compound	space group	case	method	result
AlZnCa$_{2}$	Amm2	-	r2SCAN meta-GGA	G-modulus 21.6 GPa; Young modulus 53.6 GPa; Poisson's ratio (μ) 0.24; ρ$_{calc}$ 2.68 g/cc; B 31.8 GPa; A$_{U}$ 1.9
barium tetrafluoroborate	Fddd	(010) face	r2SCAN meta-GGA	surface energy 0.32 J m⁻²
CuYbK$_{2}$Cl$_{6}$	Fm$\bar{3}$m	-	r2SCAN+rVV10	real relative permittivity (n² − k²) at 633 nm 2.9; imaginary part of the dielectric constant at a wavelength of 633 nm 0.01
Sn4SSe3	R-3m	-3.6% uniaxial strain along [1-100]	PET-OMAD-S (machine-learned potential)	lowest q = 0 optical phonon frequency ν$_{opt}$ (minus sign if imaginary) 20.68 cm⁻¹